{"formula": "Pt₂TaS₃Se₃", "sg": "No. 156", "case": "neutral point defect V_Ta, 36 atoms per supercell, pure elements as reference", "xc": "r²SCAN+D3(BJ)", "E_form [eV]": 3.49}
{"formula": "Be₂SrP₂", "sg": "No. 139", "case": "neutral point defect P_Be, 25 atoms per supercell, pure elements as reference", "xc": "WC", "remark": "doubtful: it includes the strain energy of another functional's geometry", "E_form [eV]": 3.19}